compound	space group	system	method	remark	result	measured
CeBaN2	P6_3/mmc, no. 194	neutral Cu_i center, 32 atoms per supercell, pure elements as reference	DFT (r2SCAN)	doubtful: it includes the strain energy of another functional's geometry	E_form 3.2 eV	-
Mn4CaGe6	I-42m, no. 121	-	DFT (r2SCAN)	-	ρλ along the worst axis 69.0 ×10⁻¹⁶ Ω m²	-
Si2CGe	Pmc2_1, no. 26	-1.5% (100) biaxial strain	DFT (r2SCAN)	-	longest C–X distance (X = first-shell neighbor) 1.987 Å; (100) out-of-plane strain 0.629 %	-
UNa2O4	P2/m, no. 10	-	r2SCAN+rVV10	-	enthalpy of formation -2.8 eV/atom	UNa2O4 (α, Pbam): formation enthalpy = -1897.7 kJ/mol (298.15 K, solution calorimetry)
AuK3S13	P2/c, no. 13	-	r2SCAN+rVV10	-	mean Bader basin volume V_Bader of K 20.5 Å³; mean Bader basin volume V_Bader of Au 23.5 Å³; mean Bader basin volume V_Bader of S 26.4 Å³	-
cubic KBr (100)/tetragonal AgYTe2 (001), coincidence cell 2	-	-	r2SCAN+rVV10	-	work of separation W_sep 0.274 J/m2; minimum distance across the interface d_min 3.02 Å; potential step due to the interface dipole -1.41 eV	-
Ca5Sr	Cm, no. 8	-	DFT (r2SCAN)	-	asymmetry parameter of the electric field gradient at Sr 0.86	-
AuGeAs	C2, no. 5	Si_As center	hybrid DFT (HSE06)	-	charge-state transition level (−1/0) referenced to the VBM 0.00 eV; charge-state transition level (−1/0) under the CBM 0.45 eV	-
PtBa6P2	C2/m, no. 12	-	r2SCAN+rVV10	-	C44 5.8 GPa; C55 10.7 GPa; C66 6.3 GPa; C15 1.4 GPa; C25 2.8 GPa; C35 4.6 GPa	-
Al10Ru2Ca	Cmcm, no. 63	(111) surface plane, terminated by a half-occupied layer of Ru, with Al beneath	DFT (r2SCAN)	-	surface energy 1.7 J/m2	-
Hf2Al	Amm2	-	AM05	-	average DOS within approximately ±0.4 eV of the Fermi level 0.692 states/eV per atom	-
NiLuAs	F-43m, no. 216	-	DFT (r2SCAN)	-	net magnetization 0.0 μB per atom	-
TmCe2Rb3S6	C2/m, no. 12	-	hybrid DFT (HSE06)	4f levels left out	theoretical band gap 3.0 eV	-
ZrYN2	R-3m, no. 166	H_i center	DFT (r2SCAN)	-	binding energy for single-H insertion -0.94 eV; volume occupied by a single inserted H atom 3.3 Å³; net cell magnetic moment change ΔM for one added H atom 0.00 Bohr magnetons	-
Al3PdNiCoZr3	P-6, no. 174	-	DFT (r2SCAN)	-	Zr 4d electron count per atom (filled states) 3.1; occupied Zr 4d band center relative to the Fermi level -2.28 eV; Co 3d electron count per atom (filled states) 7.8; occupied Co 3d band center relative to the Fermi level -2.03 eV; Ni 3d electron count per atom (filled states) 8.9; occupied Ni 3d band center relative to the Fermi level -2.24 eV	-
pyrite-type PdSb2 (111)/α-B6O (0001)	-	-	r2SCAN+rVV10	-	minimum distance across the interface d_min 2.19 Å; potential step due to the interface dipole -0.379 eV	-